Calculated properties

cubic ZnO2, N_O center by r2SCAN with HSE06 band edges -> full width at half maximum of the emission band at room temperature for electron capture at charge 0 0.74 eV